At the DFT-r2SCAN level, SnAs3 (space group Pnnm) shows a volume of the conventional unit cell (Z = 4) of 448.2 Å³ and a volume per atom of 28.01 Å³.

According to DFT-r2SCAN, Ti2Ta8Ru (space group C2/m) has a volume of the conventional unit cell of 381.0 Å³ and a number of formula units Z of 2.

At the DFT-HSE06 level, ZrZnLu<sub>2</sub>O<sub>6</sub> (space group P-4m2) shows a volume of the conventional unit cell of 126.7 Å³, a number of atoms in the cell of 10 and a volume per atom of 12.67 Å³.

According to rev-vdW-DF2, BiSbTe<sub>3</sub> (space group P2<sub>1</sub>/m) has a volume of the conventional unit cell of 338.8 Å³, a number of atoms in the cell of 10 and a volume per atom of 33.88 Å³.

At the PET-MAD-S 1.6 (machine-learned potential) level, Al<sub>6</sub>P<sub>3</sub>Sb<sub>2</sub>As (space group C2) shows a volume of the conventional unit cell of 568.8 Å³ and a number of atoms in the cell of 24.

According to DFT-r2SCAN, Pb<sub>5</sub>Tl<sub>2</sub>Rh<sub>3</sub>Cs<sub>2</sub> (space group P-62m) has a volume of the conventional unit cell (Z = 1) of 351.8 Å³.

According to r²SCAN+D3(BJ)-ATM, Hf<sub>2</sub>La<sub>2</sub>O<sub>7</sub> (space group C2/m) has a volume of the conventional unit cell of 394.6 Å³ and a number of formula units Z of 2.

At the r²SCAN+U level, MoCr<sub>3</sub>O<sub>8</sub> (space group P2<sub>1</sub>/c) shows a volume of the conventional unit cell of 243.1 Å³, a number of formula units Z of 2 and a volume per atom of 10.13 Å³.